formula, symmetry, theory, result
La₆RuIr₂Br₃, C2/m, r2SCAN+rVV10, E_above_hull 0.0 meV atom⁻¹; cohesive energy of the solid 5.57 eV/atom; electronic density of states at the Fermi level N(E_F) 0.38 per eV per atom; γ_bare 10.7 mJ/(mol K²); density ρ 7.40 g/cm^3; formation enthalpy with spin-orbit coupling -1.244 eV/atom
ZrNiB₄, Cmmm, r2SCAN meta-GGA, E_above_hull 9 meV atom⁻¹; cohesive energy of the solid 6.46 eV/atom; electronic density of states at the Fermi level N(E_F) 0.29 per eV per atom; γ_bare 4.14 mJ/(mol K²); density ρ 6.03 g/cm^3
TiMoAl2, P4/mmm, r2SCAN meta-GGA, E_above_hull 49 meV atom⁻¹; cohesive energy of the solid 4.72 eV/atom; electronic density of states at the Fermi level N(E_F) 0.56 per eV per atom; γ_bare 5.24 mJ/(mol K²); density ρ 5.34 g/cm^3
Ta₅Mn₄Co, P4/mmm, r2SCAN meta-GGA, E_above_hull 15 meV atom⁻¹; cohesive energy of the solid 5.88 eV/atom; electronic density of states at the Fermi level N(E_F) 0.26 per eV per atom; γ_bare 6.2 mJ/(mol K²); density ρ 13.85 g/cm^3; formation enthalpy with spin-orbit coupling -0.151 eV/atom
Ba₂Ni₂Ir, R3̄m, r2SCAN+rVV10, E_above_hull 4 meV atom⁻¹; cohesive energy of the solid 4.51 eV/atom; electronic density of states at the Fermi level N(E_F) 0.53 per eV per atom; γ_bare 6.20 mJ/(mol K²); density ρ 6.73 g/cm^3; formation enthalpy with spin-orbit coupling -0.135 eV/atom
ordered Sr₀.₅Ca₀.₅Pd, Amm2, r2SCAN meta-GGA, E_above_hull 16 meV atom⁻¹; cohesive energy of the solid 3.64 eV/atom; electronic density of states at the Fermi level N(E_F) 0.29 per eV per atom; γ_bare 1.38 mJ/(mol K²); density ρ 5.61 g/cm^3
Au₂AgIn, Fm3̄m, r2SCAN meta-GGA, E_above_hull 36 meV atom⁻¹; cohesive energy of the solid 3.17 eV/atom; electronic density of states at the Fermi level N(E_F) 0.26 per eV per atom; γ_bare 2.44 mJ/(mol K²); density ρ 13.87 g/cm^3; formation enthalpy with spin-orbit coupling -0.138 eV/atom
Y3Ni2Au, P4/mmm, r2SCAN meta-GGA, E_above_hull 65 meV atom⁻¹; cohesive energy of the solid 4.68 eV/atom; electronic density of states at the Fermi level N(E_F) 0.67 per eV per atom; γ_bare 9.48 mJ/(mol K²); density ρ 7.86 g/cm^3; formation enthalpy with spin-orbit coupling -0.512 eV/atom
Nb₅GaB₂, I4/mcm, r2SCAN meta-GGA, E_above_hull 18 meV atom⁻¹; cohesive energy of the solid 6.49 eV/atom; electronic density of states at the Fermi level N(E_F) 0.48 per eV per atom; γ_bare 9.04 mJ/(mol K²); density ρ 7.95 g/cm^3
TiRhPt4, C2/m, r2SCAN meta-GGA, E_above_hull 44 meV atom⁻¹; cohesive energy of the solid 6.07 eV/atom; electronic density of states at the Fermi level N(E_F) 0.78 per eV per atom; γ_bare 11.10 mJ/(mol K²); density ρ 17.29 g/cm^3; formation enthalpy with spin-orbit coupling -0.587 eV/atom
Cs3AuPo, P63/m, r2SCAN+rVV10, E_above_hull 24 meV atom⁻¹; cohesive energy of the solid 2.50 eV/atom; electronic density of states at the Fermi level N(E_F) 0.21 per eV per atom; γ_bare 2.45 mJ/(mol K²); density ρ 5.60 g/cm^3; formation enthalpy with spin-orbit coupling -0.743 eV/atom
YAlSn, Cmcm, r2SCAN meta-GGA, E_above_hull 53 meV atom⁻¹; cohesive energy of the solid 4.22 eV/atom; electronic density of states at the Fermi level N(E_F) 0.32 per eV per atom; γ_bare 2.28 mJ/(mol K²); density ρ 5.50 g/cm^3; formation enthalpy with spin-orbit coupling -0.560 eV/atom
CrRh3Ir2, P21/m, r2SCAN meta-GGA, E_above_hull 39 meV atom⁻¹; cohesive energy of the solid 5.78 eV/atom; electronic density of states at the Fermi level N(E_F) 0.94 per eV per atom; γ_bare 13.32 mJ/(mol K²); density ρ 15 g/cm^3; formation enthalpy with spin-orbit coupling -0.113 eV/atom
Sc2HfCu4Ge4, Immm, r2SCAN meta-GGA, E_above_hull 8 meV atom⁻¹; cohesive energy of the solid 4.69 eV/atom; electronic density of states at the Fermi level N(E_F) 0.25 per eV per atom; γ_bare 6.5 mJ/(mol K²); density ρ 7.88 g/cm^3; formation enthalpy with spin-orbit coupling -0.550 eV/atom
V11Mo, Immm, r2SCAN meta-GGA, E_above_hull 14 meV atom⁻¹; cohesive energy of the solid 4.78 eV/atom; electronic density of states at the Fermi level N(E_F) 1.38 per eV per atom; γ_bare 38.9 mJ/(mol K²); density ρ 6.70 g/cm^3
Ba₂Au₆AlGe, Immm, r2SCAN meta-GGA, E_above_hull 91 meV atom⁻¹; cohesive energy of the solid 3.76 eV/atom; electronic density of states at the Fermi level N(E_F) 0.30 per eV per atom; γ_bare 7.2 mJ/(mol K²); density ρ 10.27 g/cm^3; formation enthalpy with spin-orbit coupling -0.544 eV/atom